Computed values

Ta4NbMo3 (space group Pmmm) by r²SCAN → DOS(E_F) (with SOC) 0.92 per eV per atom
Rb4NpSe5 (space group I4) by r2SCAN+rVV10 → DOS(E_F) (with SOC) 0.58 per eV per atom
Mg2RhTe (space group Cmcm) by r²SCAN → DOS(E_F) (with SOC) 0.26 per eV per atom
Ti4AsTe5 (space group C2/m) by r²SCAN → DOS(E_F) (with SOC) 0.45 per eV per atom
Ti2IrPd2PtAl2 (space group P-4m2) by r²SCAN → DOS(E_F) (with SOC) 0.71 per eV per atom
VW2Mo5 (space group I4/mmm) by r²SCAN → DOS(E_F) (with SOC) 0.47 per eV per atom
WRuIr6 (space group P4/mmm) by r²SCAN → DOS(E_F) (with SOC) 0.85 per eV per atom, cohesive energy including spin-orbit coupling 6.66 eV per atom
Ta14NbAl (space group Cmmm) by r²SCAN → DOS(E_F) (with SOC) 1.13 per eV per atom, cohesive energy including spin-orbit coupling 7.23 eV per atom
W2CoB2 (space group Immm) by r²SCAN → DOS(E_F) (with SOC) 0.49 per eV per atom, cohesive energy including spin-orbit coupling 6.85 eV per atom
Hf2Rh3In2 (space group R-3m) by r²SCAN → DOS(E_F) (with SOC) 0.27 per eV per atom
MnRuPtZn (space group F-43m) by r²SCAN → DOS(E_F) (with SOC) 0.59 per eV per atom, cohesive energy including spin-orbit coupling 4.34 eV per atom
FeSn3Te (space group Pm-3m) by r2SCAN+rVV10 → DOS(E_F) (with SOC) 0.008 per eV per atom
Y2Ir3ZnGe4 (space group P-4m2) by r²SCAN → DOS(E_F) (with SOC) 0.47 per eV per atom
RuRh3Pt12 (space group P4/mmm) by r²SCAN → DOS(E_F) (with SOC) 1.53 per eV per atom, cohesive energy including spin-orbit coupling 5.23 eV per atom
Mg5ZnSn4 (space group P4/mmm) by r²SCAN → DOS(E_F) (with SOC) 0.41 per eV per atom
WCo3Al2 (space group P4/mmm) by r²SCAN → DOS(E_F) (with SOC) 0.36 per eV per atom, cohesive energy including spin-orbit coupling 5.08 eV per atom
La3YSn2 (space group Ibam) by r²SCAN → DOS(E_F) (with SOC) 0.69 per eV per atom
PrAu3Al7 (space group R-3c) by r²SCAN → DOS(E_F) (with SOC) 0.18 per eV per atom
TiIrCu (space group Cmcm) by r²SCAN → DOS(E_F) (with SOC) 0.68 per eV per atom, cohesive energy including spin-orbit coupling 5.51 eV per atom
Nb2Fe3Ir (space group R-3m) by r²SCAN → DOS(E_F) (with SOC) 0.92 per eV per atom, cohesive energy including spin-orbit coupling 5.70 eV per atom
HfPtSb (space group Pnma) by r²SCAN → DOS(E_F) (with SOC) 0.41 per eV per atom
SrHg2Sn2 (space group C2/m) by r²SCAN → DOS(E_F) (with SOC) 0.20 per eV per atom
SrPt5Sb2 (space group Immm) by r²SCAN → DOS(E_F) (with SOC) 0.62 per eV per atom
La8RhIr3Au4 (space group R-3m) by r²SCAN → DOS(E_F) (with SOC) 0.39 per eV per atom
Cu5Sb2 (space group Ibam) by r²SCAN → DOS(E_F) (with SOC) 0.29 per eV per atom
Ta4CN (space group C2/m) by r²SCAN → DOS(E_F) (with SOC) 0.39 per eV per atom, cohesive energy including spin-orbit coupling 7.91 eV per atom
Ca3Pt2Ga4 (space group C2/m) by r²SCAN → DOS(E_F) (with SOC) 0.49 per eV per atom
TbAu2Si2 (space group I4/mmm) by r²SCAN → DOS(E_F) (with SOC) 0.23 per eV per atom
CoPdTe4 (space group P2/m) by r2SCAN+rVV10 → DOS(E_F) (with SOC) 0.33 per eV per atom
ScPd8Bi2 (space group C2/m) by r²SCAN → DOS(E_F) (with SOC) 0.44 per eV per atom
Ti6IrC4 (space group Cmcm) by r²SCAN → DOS(E_F) (with SOC) 0.28 per eV per atom, cohesive energy including spin-orbit coupling 6.82 eV per atom
Mn3CrTe8 (space group R-3m) by r2SCAN+rVV10 → DOS(E_F) (with SOC) 0.33 per eV per atom